{"formula": "Tm3PtAg2", "sg": "P-3m1", "xc": "r2SCAN+rVV10", "modulus of rigidity (G) [GPa]": 39, "Young's modulus (Y) [GPa]": 104}
{"formula": "Ti2P", "sg": "P-62m, #189", "measured": "Ti2P (phase not stated): density = 4.67 g/cm³ (X-ray)", "xc": "r²SCAN", "modulus of rigidity (G) [GPa]": 94.3, "Young's modulus (Y) [GPa]": 238, "Poisson's ratio": 0.26, "density [g/cm^3]": 4.77, "bulk modulus −V(∂P/∂V) [GPa]": 166, "universal elastic anisotropy index": 0.05}
{"formula": "Zn4MnO5", "sg": "P3m1", "xc": "r2SCAN+U", "vibrational free energy at 50 K [meV/atom]": 58, "vibrational free energy at 100 K [meV/atom]": 56, "vibrational free energy at 200 K [meV/atom]": 45, "vibrational free energy at 298 K [meV/atom]": 26, "vibrational free energy at 600 K [meV/atom]": -71, "vibrational free energy at 1000 K [meV/atom]": -255}
{"formula": "1L-BiBrTe/1L-HfSe2", "xc": "r2SCAN+rVV10", "interlayer binding energy [meV/Å²]": 12.57, "interlayer separation [Å]": 3.569, "interface dipole [eV]": -0.068}
{"formula": "Mg6Si2NF", "sg": "Fm-3m, #225", "case": "-0.8% biaxial strain parallel to (111)", "xc": "BLYP", "V/N [Å³ per atom]": 16.5}
{"formula": "Ti9SnO20", "sg": "C2/m, #12", "case": "n-type carriers", "xc": "r2SCAN + spin-orbit coupling", "(PF/τ)_max (300 K) [×10¹⁰ W/(m K² s)]": 25, "(PF/τ)_max (600 K) [×10¹⁰ W/(m K² s)]": 38, "(PF/τ)_max (900 K) [×10¹⁰ W/(m K² s)]": 41}
{"formula": "BaAsSe2", "sg": "C2, #5", "xc": "r2SCAN+rVV10", "CBM effective mass [m₀]": 0.41}
{"formula": "SrEuSi2N4", "sg": "I-4, #82", "xc": "r²SCAN", "V/N [Å³ per atom]": 13.0}
{"formula": "PbCd2ZnSe4", "sg": "Cm, #8", "case": "-0.8% biaxial strain parallel to (010)", "xc": "HSE", "longest Se bond length in the first coordination shell [Å]": 2.850, "strain perpendicular to the (010) plane [%]": 0.840}
{"formula": "PbSnS2", "sg": "R-3m, #166", "xc": "WC", "ΔH_f [eV/atom]": -0.58}
{"formula": "LaNi2Ga9", "sg": "P6/mmm", "xc": "r²SCAN", "remark": "elastically unstable", "stiffness matrix element C11 [GPa]": 101, "stiffness matrix element C12 [GPa]": 124, "stiffness matrix element C13 [GPa]": 47.0, "stiffness matrix element C33 [GPa]": 137, "stiffness matrix element C44 [GPa]": 5.6}
{"formula": "Ti3Cu2O", "sg": "P4132", "case": "(110) surface", "xc": "r²SCAN", "γ_surf [J/m2]": 2.01}
{"formula": "RbEuSiS4", "sg": "P212121, #19", "xc": "r2SCAN+rVV10", "phonon band center [cm⁻¹]": 210, "first-moment Debye temperature [K]": 402, "largest frequency gap in the phonon band structure [cm⁻¹]": 125, "zero-point vibrational energy (ZPVE) [meV/atom]": 39.0, "specific heat capacity at constant volume c_V (T = 298 K) [J g⁻¹ K⁻¹]": 0.396}
{"formula": "Ca3YCoHf5Ti5SnO28", "sg": "P1, #1", "xc": "r2SCAN+rVV10", "modulus of rigidity (G) [GPa]": 96, "Young's modulus (Y) [GPa]": 245}
{"formula": "Sr3SiO", "sg": "Pnma", "case": "neutral Si vacancy, Si-rich", "xc": "r2SCAN+rVV10", "energy of formation with atoms fixed at their unrelaxed positions [eV]": 3.30, "ΔM_net [μB]": 0.0}
{"formula": "FeCoGa2", "sg": "I4/mmm", "xc": "r²SCAN", "EFG tensor eigenvalue V_zz for Fe [×10²¹ V/m²]": -1.73, "EFG asymmetry parameter η at the Fe site": 0.00, "EFG tensor eigenvalue V_zz for Co [×10²¹ V/m²]": 4.89, "EFG asymmetry parameter η at the Co site": 0.00, "magnitude of the Co quadrupole coupling constant [MHz]": 49.6, "highest ν_NQR(Co) [MHz]": 10.6}
{"formula": "LaRuH5", "sg": "Immm, #71", "xc": "r²SCAN", "energy separation ΔE to the next valence band [eV]": 0.42}
{"formula": "Sr3PN", "sg": "Pm-3m", "xc": "r2SCAN+rVV10", "modulus of rigidity (G) [GPa]": 44.2, "Young's modulus (Y) [GPa]": 105, "Poisson's ratio": 0.18, "density [g/cm^3]": 4.02, "bulk modulus −V(∂P/∂V) [GPa]": 55.4, "universal elastic anisotropy index": 0.23}
{"formula": "HgZn2Se3", "sg": "Imm2, #44", "xc": "r2SCAN+rVV10", "ΔH_f [eV/atom]": -0.62}
{"formula": "Nb4Cu", "sg": "Fmmm, #69", "xc": "r2SCAN+rVV10", "V/N [Å³ per atom]": 16.7}
{"formula": "ScCo4Si2", "sg": "P42/mnm, #136", "xc": "r²SCAN", "saturation magnetisation μ_0M_s [T]": 0.74, "spin polarization ratio at the Fermi level [%]": -28}
{"formula": "rutile tin dioxide", "case": "gallium on the tin site adjacent to niobium on the tin site", "xc": "HSE", "charge-state transition level (+/0) referenced to the VBM [eV]": 0.34, "charge-state transition level (+/0) under the CBM [eV]": 2.50}
{"formula": "YTa(PO4)2(SO4)", "sg": "Cc, #9", "xc": "r²SCAN", "cohesive energy with SOC [eV/atom]": 5.85}
{"formula": "Sn2S2SeTe", "sg": "P3m1, #156", "xc": "rVV10", "density of states N(E) averaged over approximately E_F ± 0.2 eV [states/eV per atom]": 0.296}